When Au3Al3SeS5 (space group Cm) is calculated with MACE-MPA-0 (machine-learned potential), the conventional cell volume (Z = 2) is 490.5 Å³.

When Cu7Ag (space group Fm-3m, no. 225) is calculated with PBEsol, the conventional cell volume is 387.0 Å³ and the number of atoms in the cell is 32.

We ran PBEsol on CrV2MoN4 (space group P3m1, no. 156) and found that its conventional cell volume (Z = 1) is 68.72 Å³.

When stannite-type CuZn2GaSe4 is calculated with r²SCAN+rVV10, the conventional cell volume is 351.4 Å³ and the number of atoms in the cell is 16.

When Li3PS4 (space group I-42m, no. 121) is calculated with r2SCAN, the conventional cell volume (Z = 2) is 310.4 Å³.

We ran HSE06 on BaSnScNbO6 (space group R3m, no. 160) and found that its conventional cell volume (hexagonal axes) is 415.9 Å³ and its number of formula units Z is 3.

We ran HSE06 on PtAu (space group R-3m) and found that its conventional cell volume (hexagonal axes) is 97.48 Å³ and its number of formula units Z is 3.

When Eu4PBr5 (space group C2/m, no. 12) is calculated with r²SCAN+rVV10, the conventional cell volume (Z = 2) is 655.2 Å³ and the volume per atom is 32.76 Å³.

We ran r2SCAN on La2VAsO8 (space group I-4m2, no. 119) and found that its conventional cell volume (24 atoms) is 362.4 Å³.

We ran SevenNet-l3i5 (machine-learned potential) on HfPtSi (space group F-43m, no. 216) and found that its conventional cell volume is 226.9 Å³, its number of atoms in the cell is 12 and its volume per atom is 18.91 Å³.

When cassiterite (SnO2) is calculated with WC, the conventional cell volume is 75.51 Å³ and the number of atoms in the cell is 6.

We ran vdW-DF2 on Ba3Sr3SnGeO2 (space group R-3m, no. 166) and found that its conventional cell volume (hexagonal axes) is 945.0 Å³ and its number of formula units Z is 3.